{"formula": "Bi2Mo3O12", "sg": "P21/c", "case": "electrons", "xc": "HSE06", "Seebeck coefficient at 900 K (doping 1e+18 per cm³) [μV/K]": -751, "Seebeck coefficient at 900 K (doping 1e+19 per cm³) [μV/K]": -553, "Seebeck coefficient at 900 K (doping 1e+20 per cm³) [μV/K]": -354, "Seebeck coefficient at 900 K (doping 1e+21 per cm³) [μV/K]": -158}
{"formula": "PbO on HfS3", "xc": "HSE06 with r²SCAN's spin-orbit shift", "calculated lower sheet's gap [eV]": 1.94, "calculated upper sheet's gap [eV]": 3.56}
{"formula": "Cl8Fe2PdRb", "sg": "C2/m", "xc": "r²SCAN+U+rVV10", "net magnetic moment [μB per atom]": 0.00}
{"formula": "Cs3F9HgK2", "sg": "P-3m1", "xc": "r²SCAN shifted to the HSE06 gap", "refractive index at 589 nm (across c)": 1.17, "refractive index at 589 nm (along c)": 1.13}
{"formula": "O8S2TlV", "sg": "R-3", "xc": "HSE06", "sizes of the largest moments within atomic spheres (V) [μB]": 1.58}
{"formula": "Pb2SrTe3", "sg": "P-3m1", "case": "(11-20) surface, 11.5 Å film", "xc": "r2SCAN", "surface electron affinity [eV]": 3.38}
{"formula": "Ga4Ni2Y3", "sg": "C2/m", "xc": "r2SCAN", "mean Bader charge (Y) [e]": 1.65, "mean Bader charge (Ni) [e]": -0.96, "mean Bader charge (Ga) [e]": -0.76}
{"formula": "GeO2Sn", "sg": "P2_1", "xc": "r2SCAN", "volume [Å³ per atom]": 16.3}
{"formula": "AlCCo2Y", "sg": "Cmcm", "xc": "r2SCAN", "states at the Fermi level per eV per atom of its element (Y 4d)": 0.39, "states at the Fermi level per eV per atom of its element (Co 3d)": 0.75, "states at the Fermi level per eV per atom of its element (Al 3p)": 0.22, "states at the Fermi level per eV per atom of its element (C 2p)": 0.25}
{"formula": "AtBr5V2", "sg": "C2", "xc": "r²SCAN+U+rVV10", "sizes of spin moments (with spin-orbit coupling, V) [μB]": 1.84}
{"formula": "CaIrSc", "sg": "P4/nmm", "xc": "r2SCAN", "mean Bader basin volume (Ca) [Å³]": 15.9, "mean Bader basin volume (Sc) [Å³]": 11.7, "mean Bader basin volume (Ir) [Å³]": 42.3}
{"formula": "Ca2Co5C4", "sg": "Fmmm", "xc": "r2SCAN", "mean interband ε2 from 800 to 2500 nm": 18}
{"formula": "pyrochlore-type La2O7Zr2", "case": "titanium atom occupying a lanthanum lattice site (Ti_La), 1 in 8", "xc": "MACE-MPA-0 (machine-learned potential)", "substitution energy [eV]": 2.25}
{"formula": "C12H13BN8", "sg": "P2_1", "xc": "r²SCAN+rVV10 shifted to the HSE06 gap", "refractive index at long wavelengths": 1.73, "electronic permittivity": 2.99, "refractive index at 589 nm": 1.76, "birefringence at long wavelengths": 0.018, "birefringence at 589 nm": 0.019, "Abbe number": 34}
{"formula": "Ba2Pd(OH)6", "sg": "P21/c", "xc": "r2SCAN", "electrons per atom (filled shells, Ba 5p)": 5.9, "band centre from the valence band top (filled shells, Ba 5p) [eV]": -11.23, "electrons per atom (filled shells, Pd 4d)": 8.6, "band centre from the valence band top (filled shells, Pd 4d) [eV]": -1.37, "electrons per atom (filled shells, O 2p)": 5.1, "band centre from the valence band top (filled shells, O 2p) [eV]": -3.29}
{"formula": "AgCuGeSeTe2", "sg": "P2_1", "xc": "r2SCAN", "volume [Å³ per atom]": 27.1}